Computed values

We ran r2SCAN with spin–orbit coupling on valence-band holes in YWN3 (#15) and found that its thermopower S with 1e+18 carriers/cm³ at 900 K is 742 μV/K, its thermopower S with 1e+19 carriers/cm³ at 900 K is 544 μV/K, its thermopower S with 1e+20 carriers/cm³ at 900 K is 349 μV/K and its thermopower S with 1e+21 carriers/cm³ at 900 K is 181 μV/K.
We ran r2SCAN with spin–orbit coupling on valence-band holes in chalcopyrite BeSnP2 and found that its thermopower S with 1e+18 carriers/cm³ at 900 K is 653 μV/K, its thermopower S with 1e+19 carriers/cm³ at 900 K is 461 μV/K, its thermopower S with 1e+20 carriers/cm³ at 900 K is 271 μV/K and its thermopower S with 1e+21 carriers/cm³ at 900 K is 111 μV/K.
We ran HSE06 with spin–orbit coupling on valence-band holes in RbSnIO6 (#182) (remark: The holes are so heavy that they may hop rather than move in bands, which the calculation assumes) and found that its thermopower S with 1e+18 carriers/cm³ at 900 K is 848 μV/K, its thermopower S with 1e+19 carriers/cm³ at 900 K is 649 μV/K, its thermopower S with 1e+20 carriers/cm³ at 900 K is 451 μV/K and its thermopower S with 1e+21 carriers/cm³ at 900 K is 253 μV/K.
We ran HSE06 with spin–orbit coupling on valence-band holes in La3TaO7 (#65) and found that its thermopower S with 1e+18 carriers/cm³ at 900 K is 830 μV/K, its thermopower S with 1e+19 carriers/cm³ at 900 K is 631 μV/K, its thermopower S with 1e+20 carriers/cm³ at 900 K is 433 μV/K and its thermopower S with 1e+21 carriers/cm³ at 900 K is 238 μV/K.
We ran r2SCAN with spin–orbit coupling on conduction electrons in GeP3 (#166) (remark: The undoped crystal's own electrons and holes change the coefficient by 10 μV/K or more up to 10²¹ per cm³ at 300 K, up to 10²¹ at 600 K and up to 10²¹ at 900 K, and the second set's often at heavier doping and lower temperature too. Those values, of which some even have their sign reversed, hang on the overlap, and on giving electrons and holes the same relaxation time. r2SCAN can close a real gap. HSE06 gives these bands no gap) and found that its thermopower S with 1e+18 carriers/cm³ at 900 K is 9 μV/K, its thermopower S with 1e+19 carriers/cm³ at 900 K is 9 μV/K, its thermopower S with 1e+20 carriers/cm³ at 900 K is 9 μV/K and its thermopower S with 1e+21 carriers/cm³ at 900 K is 11 μV/K.
When conduction electrons in SnIrS (#14) is calculated with HSE06 with spin–orbit coupling, the thermopower S with 1e+18 carriers/cm³ at 900 K is -126 μV/K, the thermopower S with 1e+19 carriers/cm³ at 900 K is -460 μV/K, the thermopower S with 1e+20 carriers/cm³ at 900 K is -292 μV/K and the thermopower S with 1e+21 carriers/cm³ at 900 K is -131 μV/K.
We ran r2SCAN with spin–orbit coupling on valence-band holes in CaRh2O4 (#62) (remark: The undoped crystal's own electrons and holes change the coefficient by 10 μV/K or more up to 10¹⁹ per cm³ at 900 K, and the second set's often at heavier doping and lower temperature too. Those values, of which some even have their sign reversed, hang on the gap, and on giving electrons and holes the same relaxation time. r2SCAN usually makes a gap too narrow. HSE06 gives these bands a gap of 2.76 eV; The holes are so heavy that they may hop rather than move in bands, which the calculation assumes) and found that its thermopower S with 1e+18 carriers/cm³ at 900 K is -139 μV/K, its thermopower S with 1e+19 carriers/cm³ at 900 K is 628 μV/K, its thermopower S with 1e+20 carriers/cm³ at 900 K is 461 μV/K and its thermopower S with 1e+21 carriers/cm³ at 900 K is 262 μV/K.
We ran r2SCAN with spin–orbit coupling on electrons in CaGaGe (P63/mmc) (remark: The undoped crystal's own electrons and holes change the coefficient by 10 μV/K or more up to 10²¹ per cm³ at 300 K, up to 10²¹ at 600 K and up to 10²¹ at 900 K, and the second set's often at heavier doping and lower temperature too. Those values hang on the overlap, and on giving electrons and holes the same relaxation time. r2SCAN can close a real gap. HSE06 gives these bands no gap) and found that its thermopower S with 1e+18 carriers/cm³ at 900 K is -43 μV/K, its thermopower S with 1e+19 carriers/cm³ at 900 K is -43 μV/K, its thermopower S with 1e+20 carriers/cm³ at 900 K is -43 μV/K and its thermopower S with 1e+21 carriers/cm³ at 900 K is -42 μV/K.